Computed values

| formula | space group | functional | magnon band width W<sub>mag</sub> (fit to spin configurations) [meV] | Weiss constant from a fit to ordered spin states [K] | magnon speed from a fit to the energies of magnetic configurations [km s⁻¹] | Néel temperature in the mean-field approximation from a fit to the energies of magnetic configurations [K] |
|---|---|---|---|---|---|---|
| K<sub>2</sub>NiPdF<sub>6</sub> | P4/mbm | r2SCAN+U fit to orders | 240 | -688 | 51.1 | 792 |